Calculations on the vanadium oxide VO (Pmmn, orthorhombic) (temperature: 300, grain: 20, mass of: O, mass: 4.0) with Boltzmann equation in the hybrid HSE06, with O's mass set to 4 (remark: without scattering by spins) yield a κph,b (300 K, HSE06 BTE, modified mass for one atomic species) of 120.44 W/(m K), a lattice thermal conductivity along the c axis at 300 K (BTE, HSE06) with the atomic mass of one element altered of 86.48 W/(m K) and an orientationally averaged lattice thermal conductivity κ_lat with boundary scattering in 20 nm grains and a modified mass for one element (HSE06-BTE, T = 300 K) of 19.64 W/(m K).